Calculated properties

r2SCAN+U gives CaPu2F11 [Ibam] a magnetisation of 0.35 T.
r²SCAN predicts that SrRu3O12 [R3c] has a magnetisation of 0.073 T and a spin polarisation at Fermi level of 100 %.
r²SCAN predicts that Ca2YSc [P4mm] has a magnetisation of 0.068 T and a spin polarisation at Fermi level of -37 %.
r2SCAN+U gives CdScPuO6 [P-31c] a magnetisation of 0.097 T.
r2SCAN+rVV10 predicts that RbNpAu2Sb2 [P-3m1] has a magnetisation of 0.27 T and a spin polarisation at Fermi level of 63 %.
r2SCAN+rVV10 predicts that C12H8Cl2N4Ni [Fdd2] has a magnetisation of 0.076 T.
r²SCAN gives FeCo2Ni9 [P4/mmm] a magnetisation of 1.24 T and a spin polarisation at Fermi level of -69 %.
r²SCAN predicts that CsOsTaO6 [Imma] has a magnetisation of 0.17 T and a spin polarisation at Fermi level of 100 %.